Computed values

SiSe2 (P21/c), Mn on Si's site, site 4e at 0.12 0.06 0.12, in the growth that favours it most
functional: r2SCAN+rVV10 with HSE06 band edges
formation energy (charge -1, Fermi level at VBM): 2.46 eV
formation energy (charge -2, Fermi level at VBM): 4.90 eV

clinopyroxene ZnSiO3 (C2/c), Zn on Si's site, in the growth that favours it most
functional: r2SCAN with HSE06 band edges
remark: further charges may be stable
formation energy (charge 0, Fermi level at VBM): 4.17 eV
formation energy (charge -1, Fermi level at VBM): 5.22 eV
formation energy (charge -2, Fermi level at VBM): 7.98 eV

hexagonal CaGa2As2 (P63/mmc), substitutional Te impurity at the As site (TeAs), in the growth that favours it most
functional: r2SCAN with HSE06 band edges
remark: further charges may be stable
formation energy (charge +1, Fermi level at VBM): 1.58 eV
formation energy (charge -1, Fermi level at VBM): 2.44 eV

3R-MoSeS, Mo vacancy (VMo), in the growth that favours it most
functional: r2SCAN+rVV10 with HSE06 band edges
remark: further charges may be stable
formation energy (charge -4, Fermi level at VBM): 8.08 eV